Within PBEsol, Ag1 Al2 Hf2 Ni3 [P-4m2] is found to have a conventional cell volume (Z = 1) of 116.7 Å³.
Bi1 Ga2 Sb1 Te6 [Pm] was studied in PBE+D3(BJ), where its conventional cell volume equals 291.0 Å³, its number of formula units Z equals 1 and its volume per atom equals 29.10 Å³.
Within SevenNet-0 (machine-learned potential), V3 W4 [R-3m] is found to have a conventional cell volume (hexagonal axes) of 316.8 Å³, a number of formula units Z of 3 and a volume per atom of 15.09 Å³.
Co4Mn3Fe [Im-3m] was studied in HSE06, where its conventional cell volume equals 209.8 Å³ and its number of atoms in the cell equals 16.
Within r²SCAN, ordered ZnSe0.125Te0.875 [P-4m2] is found to have a conventional cell volume (16 atoms) of 444.8 Å³ and a volume per atom of 27.80 Å³.
CaSnO3 [R-3] was studied in LDA, where its conventional cell volume (hexagonal axes, 30 atoms) equals 388.8 Å³.
WRuN2 [Pmm2] was studied in RPBE, where its conventional cell volume (Z = 1) equals 43.99 Å³.
Y2PtCu [Fm-3m] was studied in r²SCAN, where its conventional cell volume (Z = 4) equals 334.9 Å³ and its volume per atom equals 20.93 Å³.
S1 Se3 W2 [P2/m] was studied in PET-MAD-S 1.6+D3(BJ) (machine-learned potential), where its conventional cell volume equals 241.0 Å³ and its number of formula units Z equals 2.
Ru1 S1 Se1 [Pmn21] was studied in r²SCAN, where its conventional cell volume (6 atoms) equals 101.2 Å³.
HgZn4STe4 [R3m] was studied in Stillinger-Weber (force field), where its conventional cell volume (hexagonal axes, 30 atoms) equals 820.1 Å³ and its volume per atom equals 27.34 Å³.
C2 N1 Th3 [P-3m1] was studied in r²SCAN, where its conventional cell volume equals 112.9 Å³, its number of atoms in the cell equals 6 and its volume per atom equals 18.81 Å³.